Calculated properties

crystal & symmetry & theory & result \\
\hline
GeSSe & C2/m & PBE+D3(BJ) & unit cell volume 249.9 Å³; number of formula units Z 4; volume per atom 20.82 Å³ \\
MoNb & Fd$\bar{3}$m & PET-OMat-S (machine-learned potential) & volume of the unit cell (16 atoms) 270.3 Å³; volume per atom 16.90 Å³ \\
cesium sodium lanthanum chloride (Cs$_2$NaLaCl$_6$) & P4/mmm & MACE-MPA-0 (machine-learned potential) & volume of the conventional unit cell (10 atoms) 353.0 Å³ \\
ZnPtRu$_2$Cu & C2/c & PBEsol & unit cell volume 267.6 Å³; number of formula units Z 4 \\
InY$_8$S$_4$ & I4/m & r²SCAN+rVV10 & conventional cell volume (Z = 2) 656.0 Å³; volume per atom 25.23 Å³ \\
MoK$_2$BrCl$_6$ & P1 & r²SCAN+U+rVV10 & volume of the unit cell 316.8 Å³; number of formula units Z 1 \\
GeSi$_4$C$_7$ & P$\bar{6}$ & LDA & unit-cell volume (12 atoms) 155.9 Å³ \\
Be6SiP2S & P-4m2 & r²SCAN+rVV10 & unit cell volume 131.1 Å³; number of formula units Z 1 \\
Mn$_2$Se$_3$ & R$\bar{3}$ & r²SCAN+rVV10 & unit cell volume (hexagonal axes, 30 atoms) 628.2 Å³ \\
ordered CsSnBr$_{1.5}$I$_{1.5}$ & Pmmm & PBE & unit cell volume 456.9 Å³; number of atoms in the cell 10 \\
C$_{18}$H$_{16}$Cl$_2$N$_4$O$_2$S$_2$ & P$\bar{1}$ & r²SCAN+rVV10 & unit cell volume 459.4 Å³; number of atoms in the cell 44 \\
Rb2Sc2Bi2Se & I4/mmm & r2SCAN & unit cell volume 491.7 Å³; number of formula units Z 2 \\
InAl2GaAsP3 & Pm & r²SCAN+D4 & volume of the conventional unit cell 176.5 Å³; number of formula units Z 1 \\
Al$_3$Ti$_3$Zr$_2$ & F222 & EAM (force field) & conventional cell volume (32 atoms) 611.1 Å³ \\
Heusler SnVFe$_2$ & - & HSEsol & unit cell volume 219.5 Å³; number of formula units Z 4 \\
SnGe$_2$Si$_2$ & Cm & HSE06 & unit cell volume 476.0 Å³; number of formula units Z 4; volume per atom 23.80 Å³ \\
Zn8SbP7Se8S16 & Cm & r²SCAN+D4 & unit cell volume 1714 Å³; number of atoms in the cell 80 \\
ordered Mg$_{0.5}$Zn$_{0.5}$SnO$_2$ & I4mm & PBE+D3(BJ) & unit cell volume 271.3 Å³; number of atoms in the cell 16 \\
CaSbO$_3$ & R$\bar{3}$ & PBEsol & volume of the conventional unit cell (hexagonal axes) 408.9 Å³; number of formula units Z 6; volume per atom 13.63 Å³ \\
PdPtF8 & Imm2 & PBEsol & cell volume V (20 atoms) 256.5 Å³ \\
MnFe3Ni8 & Fmmm & PBEsol & unit cell volume (48 atoms) 516.0 Å³ \\
In5As4Sb & Imm2 & vdW-DF3-opt2 & volume of the unit cell 601.1 Å³; number of formula units Z 2 \\
monoclinic potassium hexafluoroyttrate & - & r2SCAN & cell volume V 369.6 Å³; number of atoms in the cell 20 \\
cuprous chromite (CuCrO$_2$) & C2/m & r2SCAN & unit cell volume (Z = 2) 87.10 Å³; volume per atom 10.89 Å³ \\
tetragonal NaMg4PAs2 & #123 & OFR2 & unit cell volume 182.2 Å³; number of atoms in the cell 8 \\
Al$_2$NiRu$_4$W & R$\bar{3}$m & PBEsol & conventional cell volume (hexagonal axes, Z = 3) 319.5 Å³ \\
Ti$_2$TaC$_2$N & P$\bar{3}$m1 & PBEsol & unit cell volume 60.56 Å³; number of atoms in the cell 6 \\
Pd3Au4Cu & C2/m & EAM (force field) & unit cell volume (Z = 2) 248.0 Å³ \\
Y3Ni2Au & P4/mmm & MACE-MPA-0 (machine-learned potential) & volume of the conventional unit cell 125.5 Å³; number of atoms in the cell 6 \\
Zn$_3$Co$_2$Y & Imma & r2SCAN & unit-cell volume 369.1 Å³; number of atoms in the cell 24 \\
Re$_2$SSe$_3$ & P$\bar{6}$m2 & PBE+D3(BJ) & unit cell volume 220.2 Å³; number of formula units Z 2; volume per atom 18.35 Å³ \\
Hf3TiBi2P2 & P3m1 & PBEsol & unit cell volume 160.9 Å³; number of formula units Z 1 \\